formula & symmetry & theory & result \\
\hline
In4Al3Sb3As4 & R3m & PET-OMat-S (machine-learned potential) & cell volume (hexagonal axes) 1247 Å³; number of atoms in the cell 42; volume per atom 29.70 Å³ \\
intermetallic TiMg & P4/nmm & PET-MAD-S 1.6 (machine-learned potential) & cell volume (4 atoms) 78.91 Å³ \\